Simulation summary

Calculations on the lutetium zirconium tungsten oxide Lu7ZrW8O32 [No. 1] with r2SCAN+U yield a unit cell volume (48 atoms) of 560.6 Å³ and a volume per atom of 11.68 Å³.
With PET-OMAD-S (machine-learned potential), we obtain for Zn2Ge2N3Cl3 [No. 146] a unit cell volume (hexagonal axes) of 432.6 Å³ and a number of formula units Z of 3.
With r2SCAN+rVV10, we obtain for Tl2PbGeCl6 [No. 12] a unit cell volume of 594.0 Å³, a number of formula units Z of 2 and a volume per atom of 29.70 Å³.
With MACE-MPA-0 (machine-learned potential), we obtain for the zirconium titanium palladium silicide Zr2TiPd2Si3 [No. 36] a unit cell volume of 521.2 Å³ and a number of atoms in the cell of 32.
Calculations on Y2BiC2 [I4/mmm] with rMS-RPBEl yield a unit cell volume of 208.7 Å³, a number of formula units Z of 2 and a volume per atom of 20.87 Å³.
With MACE-MPA-0 (machine-learned potential), we obtain for Hf2ZrS6 [P-3m1] a unit cell volume of 182.5 Å³, a number of atoms in the cell of 9 and a volume per atom of 20.28 Å³.
Calculations on In2Ga2AlAs2Sb3 [No. 8] with r2SCAN+rVV10 yield a unit cell volume of 565.0 Å³ and a number of atoms in the cell of 20.
Calculations on CsCl-type LuCd with MACE-MPA-0 (machine-learned potential) yield a unit cell volume of 49.52 Å³ and a number of atoms in the cell of 2.
Calculations on Ca5Cu intermetallic [No. 123] with PET-OMAD-S (machine-learned potential) yield a unit cell volume of 201.9 Å³ and a number of formula units Z of 1.
Calculations on KHfIO6 [P4/nmm] with r²SCAN yield a unit cell volume (Z = 2) of 243.2 Å³.
Calculations on the scandium cobalt germanide ScCoGe [No. 62] with PBE yield a unit cell volume of 185.5 Å³ and a number of atoms in the cell of 12.
Calculations on Co13Ga3 intermetallic [No. 38] with r²SCAN yield a unit cell volume (Z = 2) of 362.9 Å³.
With r²SCAN, we obtain for K6H4ClF [C2/m] a unit cell volume of 564.0 Å³ and a number of atoms in the cell of 24.
Calculations on the sodium lithium niobium oxide NaLiNb2O6 [No. 146] with SevenNet-0 (machine-learned potential) yield a unit cell volume (hexagonal axes) of 359.9 Å³ and a number of formula units Z of 3.
With SevenNet-0 (machine-learned potential), we obtain for V5CrPd2 intermetallic [No. 115] a unit cell volume of 109.9 Å³, a number of atoms in the cell of 8 and a volume per atom of 13.74 Å³.
With PBEsol, we obtain for the niobium tin arsenide Nb6Sn2As [No. 189] a unit cell volume of 163.7 Å³ and a number of formula units Z of 1.